Computed values

| Formula | Symmetry | Functional | Remark | Result |
|---|---|---|---|---|
| Co$_{2}$PtSiO$_{4}$ | #42 | hybrid DFT (HSE06) | - | unit cell volume 390.5 Å³; number of atoms in the cell 32; volume per atom 12.20 Å³ |
| Sc6SbSe4 | Cmcm | DFT (PBEsol) | - | unit cell volume 907.7 Å³; number of atoms in the cell 44 |
| GaAl$_{2}$Te$_{3}$ | #12 | PBEsol+D3(BJ) | - | unit cell volume 680.1 Å³; number of atoms in the cell 24 |
| Zr$_{5}$CrN$_{6}$ | #12 | DFT (PBEsol) | not the ground state | unit cell volume (24 atoms) 271.7 Å³ |
| YTiS3 | Pnma | DFT (r2SCAN) | - | unit cell volume 396.6 Å³; number of formula units Z 4; volume per atom 19.83 Å³ |
| La$_{2}$Sb | #139 | WC | - | unit cell volume (Z = 4) 384.3 Å³ |
| gamma-indium(II) selenide | #160 | PBE+D3(BJ) | - | unit cell volume (hexagonal axes) 351.8 Å³; number of atoms in the cell 12 |
| Sc4InGa | Amm2 | DFT (r2SCAN) | - | unit cell volume (12 atoms) 260.8 Å³ |
| SnCdGe$_{2}$N$_{4}$ | #8 | DFT (PBEsol) | - | unit cell volume 215.8 Å³; number of atoms in the cell 16 |
| NaCl-type cadmium monosulfide | - | DFT (PBEsol) | - | unit cell volume (Z = 4) 157.9 Å³ |
| Sc$_{3}$Hf$_{6}$Os$_{3}$PtSi | #194 | DFT (r2SCAN) | - | unit cell volume 538.2 Å³; number of atoms in the cell 28; volume per atom 19.22 Å³ |
| Au5CuSn6 | P-3m1 | SevenNet-0 (machine-learned potential) | - | unit cell volume 276.7 Å³; number of atoms in the cell 12 |
| La2Mn2O2S3 | I-4m2 | DFT (r2SCAN) | - | unit cell volume (18 atoms) 362.0 Å³; volume per atom 20.11 Å³ |
| NiPd4Pt8Al | Amm2 | DFT (r2SCAN) | - | unit cell volume 413.3 Å³; number of atoms in the cell 28; volume per atom 14.76 Å³ |
| GaAl$_{3}$AsSb$_{3}$ | #160 | DFT (PBEsol) | - | unit cell volume (hexagonal axes) 657.2 Å³; number of formula units Z 3; volume per atom 27.39 Å³ |
| MgZn3Zr4Rh4 | I4mm | hybrid DFT (HSE06) | - | unit cell volume (24 atoms) 400.5 Å³ |
| nickel cobalt sulphide | #227 | MACE-MPA-0 (machine-learned potential) | - | unit cell volume (56 atoms) 819.4 Å³ |
| TlCrGeSeS3 | P21/m | DFT (r2SCAN) | - | unit cell volume 329.1 Å³; number of formula units Z 2 |
| SrRhBi$_{2}$ | #63 | DFT (r2SCAN) | - | unit cell volume (Z = 4) 460.5 Å³ |
| ZrTa4C5 | C2/m | PET-OMat-S (machine-learned potential) | - | unit cell volume 230.7 Å³; number of atoms in the cell 20; volume per atom 11.53 Å³ |
| LiMgTcSi | #129 | DFT (r2SCAN) | - | unit cell volume 114.6 Å³; number of formula units Z 2 |
| PdAu$_{7}$ | #65 | EAM (force field) | - | unit cell volume (Z = 2) 267.0 Å³ |
| Rh$_{2}$TiSn | #139 | PBE+D3 | - | unit cell volume (Z = 2) 122.6 Å³; volume per atom 15.32 Å³ |
| Sr$_{5}$Nb$_{4}$O$_{15}$ | #165 | r2SCANh | - | unit cell volume (48 atoms) 635.0 Å³ |
| KNaScInO$_{4}$ | #11 | DFT (r2SCAN) | - | unit cell volume 208.6 Å³; number of formula units Z 2 |
| gallium mononitride | #136 | GFN1-xTB (tight binding) | - | unit cell volume 108.9 Å³; number of atoms in the cell 8; volume per atom 13.61 Å³ |
| Fe$_{3}$Cd | #65 | PET-OMat-S (machine-learned potential) | doubtful: the cells may differ in a second way, such as a distortion that only some of them made, so their differences needn't come from the stated change | unit cell volume 111.9 Å³; number of formula units Z 2 |
| Mg3HgS4 | P-43m | optB88-vdW | - | unit cell volume 189.3 Å³; number of formula units Z 1; volume per atom 23.66 Å³ |
| Cu$_{6}$BiSn | #187 | GAM | - | unit cell volume (8 atoms) 126.6 Å³ |
| potassium tetrachloroplumbate(II) | #12 | WC | - | unit cell volume (Z = 2) 431.2 Å³ |
| Sc5In4Ga | P4/mmm | DFT (r2SCAN) | - | unit cell volume 216.3 Å³; number of formula units Z 1 |
| AgGaCr$_{4}$Se$_{8}$ | #216 | DFT (r2SCAN) | - | unit cell volume 1207 Å³; number of formula units Z 4 |